- Zr5NbC5 (space group C2/m), interstitial N: DFT (r2SCAN) E_bind (single N interstitial) 4.49 eV, partial atomic volume of a single added N atom -1.2 Å3, net spin moment change of the simulation cell after inserting one nitrogen atom 0.00 μ_B